Calculated properties

Task: estimate the r2SCAN with HSE06 band edges result for an Y$_{5}$Si$_{3}$ contact to aluminum phosphide (001) (remark: this method failed its lab check).
Answer: electron Schottky barrier 0.36 eV and hole Schottky barrier 1.90 eV

Q: What does r2SCAN+rVV10 with HSE06 band edges give for NdMg$_{2}$(111)/arsenic telluride (100) (remark: this method failed a lab check: a barrier's change between two metals on one substrate; 4f levels left out)?
A: The electron Schottky barrier is 0.09 eV and the hole Schottky barrier is 0.58 eV.

Q: What does r2SCAN+rVV10 with HSE06 band edges give for niobium diantimonide (001)/copper germanium sulfide (010) (remark: this method failed a lab check: a barrier's change between two metals on one substrate)?
A: The electron Schottky barrier is 0.309 eV and the hole Schottky barrier is 0.921 eV.

Q: What does HSE give for Sb in place of Ge at the interface of NiGe(001) on Ge(001) (1.03×10¹⁴ per cm²) (remark: the Fermi level reaches a band edge; an idealized interface; the same calculation in r2SCAN failed its lab check)?
A: The electron Schottky barrier height is 0.71 eV and the Schottky barrier height for holes is 0.03 eV.